First-principles data

* Ca6SSe3Te2 (space group C2/m): PBEsol cell volume (Z = 2) 641.5 Å³, volume per atom 26.73 Å³